{"formula": "intermetallic La8CuAl2", "sg": "C2/m", "xc": "r2SCAN meta-GGA", "abs. cross section per particle volume (small sphere in water, 400–700 nm) [μm²/μm³]": 15, "abs. cross section per particle volume (small sphere in water, 700–1350 nm) [μm²/μm³]": 3.9}
{"formula": "barium magnesium gallium arsenide (Ba2MgGa2As4)", "sg": "C2/m", "case": "for T = 300 K", "xc": "r2SCAN+rVV10", "lattice thermal conductivity κL in the a direction [W m-1 K-1]": 0.90, "b-direction phonon thermal conductivity kph [W m-1 K-1]": 1.9, "lattice thermal conductivity along the c axis [W m-1 K-1]": 1.0}
{"formula": "silver indium selenide (AgIn5Se8)", "sg": "P-42m", "case": "antisite In on the Se sublattice, Wyckoff position 4n (0.28, 0.28, 0.88)", "xc": "r2SCAN+rVV10 with HSE06 band edges", "number of singly occupied orbitals in the +2 charge state": 1, "number of singly occupied orbitals in the +1 charge state": 0.00, "number of singly occupied orbitals in the 0 charge state": 1}
{"formula": "CrF3", "sg": "P4/mbm", "xc": "r2SCAN+U", "shear modulus [GPa]": 54.8, "Young modulus [GPa]": 133, "Poisson ratio": 0.21, "crystallographic density Dx [g/cc]": 3.45, "bulk modulus B [GPa]": 73.2, "universal elastic anisotropy (AU)": 3.7, "experiment": "CrF3 (R-3c): density 3.8 g/cm³ (288 to 298 K), bulk modulus 29.2 GPa"}
{"formula": "indium aluminum nitride (InAl7N8)", "sg": "Cm", "case": "vacant Al site, Wyckoff position 2a (0.09, 0, 0.67)", "xc": "HSE06 hybrid DFT", "emission bandwidth at 300 K for electron capture by a center of charge -2 [eV]": 0.57}
{"formula": "beta-ITe", "xc": "r2SCAN+rVV10", "shear modulus [GPa]": 8.6, "Young modulus [GPa]": 21.7, "Poisson ratio": 0.26, "crystallographic density Dx [g/cc]": 5.46, "bulk modulus B [GPa]": 14.4, "universal elastic anisotropy (AU)": 2.4, "experiment": "density 5.56 g/cm³ (β, single crystal)"}
{"formula": "Ba2CuLa4O10Pt", "sg": "Cmmm", "xc": "r2SCAN meta-GGA", "remark": "without LO-TO splitting", "ω_max(Γ) [1/cm]": 698}
{"formula": "barium zinc ruthenium oxide (Ba3ZnRu2O9)", "sg": "P-3m1", "case": "for T = 600 K", "xc": "r2SCAN meta-GGA", "lattice thermal conductivity (kL) [W m-1 K-1]": 2.3, "lattice contribution to thermal conductivity in the isotopically pure limit [W m-1 K-1]": 2.3, "lattice thermal conductivity κL for 100 nm grains [W m-1 K-1]": 2.0, "phonon thermal diffusivity [mm²/s]": 0.77, "isochoric heat capacity Cv [MJ/(m³ K)]": 3.00, "heat-capacity-weighted relative anharmonic linewidth (% of phonon frequency)": 4.8}
{"formula": "Hg5S2Se2Te", "sg": "R3m", "xc": "PET-MAD-S 1.6 (machine-learned potential)", "formation enthalpy [eV/atom]": -0.2}
{"formula": "intermetallic Pu2TcIn", "sg": "P4/mmm", "xc": "r2SCAN meta-GGA", "indium 5s occupation number per atom": 1.0, "normalized first moment of the occupied In 5s projected density of states about EF [eV]": -5.32, "indium 5p occupation number per atom": 1.7, "normalized first moment of the occupied In 5p projected density of states about EF [eV]": -2.21}
{"formula": "hafnium niobium nickel silicide (HfNbNiSi2)", "sg": "C2/m", "xc": "r2SCAN meta-GGA", "C44 [GPa]": 132, "C55 [GPa]": 111, "C66 [GPa]": 117, "C15 [GPa]": 12.1, "C25 [GPa]": 1.8, "C35 [GPa]": 0.7}
{"formula": "Cs2AgBiCl6 double perovskite", "sg": "Fm-3m", "xc": "r2SCAN + spin-orbit coupling", "S_undoped(900 K) with DOS scattering [μV K⁻¹]": 623}
{"formula": "Sr3MnAsF5", "sg": "P4/nmm", "xc": "r2SCAN+U", "shear modulus [GPa]": 36, "Young modulus [GPa]": 91}
{"formula": "BaO6RhTe", "sg": "P312", "xc": "r2SCAN meta-GGA", "electron density-of-states effective mass [mₑ]": 27, "electron effective density of states (Nc) at 300 K [per cm³]": 3.5e+21, "energy of the next same-spin conduction band above the lowest conduction band [eV]": 0.00, "effective mass (holes) [mₑ]": 27, "hole DOS effective mass [mₑ]": 14, "effective valence band density of states (300 K) [per cm³]": 1.3e+21}
{"formula": "magnesium palladium fluoride (MgPdF6)", "sg": "R-3", "xc": "r2SCAN meta-GGA", "dω_max/dP [cm-1/GPa]": 2.2, "γi of the highest-frequency mode": 0.13, "lowest mode gamma of vibrations at 50 cm-1 or higher": 0.08, "B [GPa]": 36}
{"formula": "CoSr on amorphous ZrO2", "xc": "r2SCAN meta-GGA", "remark": "a learned potential made the glass; this method failed a lab check: effective work function on HfO₂", "effective work function [eV]": 3.53}
{"formula": "a-Te42Se30As28", "xc": "r2SCAN with HSE06's shift", "remark": "a learned potential made the glass; this method failed a lab check: Tauc gap, between like materials", "calculated Tauc gap [eV]": 0.890}
{"formula": "cesium gold copper arsenide (Cs4AuCuAs2)", "sg": "C2/m", "case": "pressurized to 2 GPa", "xc": "DFT (PBEsol)", "remark": "doubtful", "low-frequency dielectric constant": 13}
{"formula": "Mg2Rh3Si", "sg": "Cmmm", "xc": "r2SCAN meta-GGA", "shear modulus [GPa]": 89.4, "Young modulus [GPa]": 226, "Poisson ratio": 0.27, "crystallographic density Dx [g/cc]": 7.74, "bulk modulus B [GPa]": 161, "universal elastic anisotropy (AU)": 0.04}
{"formula": "Y2CH2", "sg": "P-3m1", "xc": "r2SCAN meta-GGA", "yttrium 4d occupation number per atom": 1.8, "carbon 2p occupation number per atom": 3.4, "normalized first moment of the occupied C 2p projected density of states about EF [eV]": -1.15, "hydrogen 1s occupation number per atom": 1.2, "normalized first moment of the occupied H 1s projected density of states about EF [eV]": -4.33}
{"formula": "intermetallic YAuNi", "sg": "Imma", "xc": "HSE12s+SOC", "remark": "doubtful: it relaxed to a cell whose proportions differ from the given one's by over 8%", "D(E) averaged from about 0.2 eV below to about 0.2 eV above EF [states/eV per atom]": 0.444}
{"formula": "magnesium zinc telluride (MgZnTe2)", "sg": "I-42d", "case": "vacant Te site", "xc": "DD-RSH-CAM", "(2+/0) charge transition level above the VBM [eV]": 1.60, "(2+/0) charge transition level below the CBM [eV]": 1.75, "acceptor ionization energy (0/-) [eV]": 2.49, "(0/-) charge transition level below the CBM [eV]": 0.86, "(-/2-) charge transition level above the VBM [eV]": 2.49, "(-/2-) charge transition level below the CBM [eV]": 0.86}
{"formula": "Sr2In2O5", "sg": "C2/m", "xc": "r2SCAN meta-GGA", "mean on-site interatomic force constant (IFC) for Sr [N/m]": 137, "mean on-site interatomic force constant (IFC) for In [N/m]": 240, "mean on-site interatomic force constant (IFC) for O [N/m]": 142}
{"formula": "intermetallic MnFe5Co6", "sg": "C2/m", "xc": "HSEsol", "D(E) averaged from about 0.4 eV below to about 0.4 eV above EF [states/eV per atom]": 0.123, "electron spin polarization in an energy window around EF [%]": 83.87, "max. atomic spin moment ms [μB]": 3.580}